compound & symmetry & method & cell volume (hexagonal axes, Z = 3) [Å³] & volume per atom [Å³] \\
\hline
rhombohedral Ti2Ru3P2 & R3m, No. 160 & HSE06 & 291.9 & 13.90 \\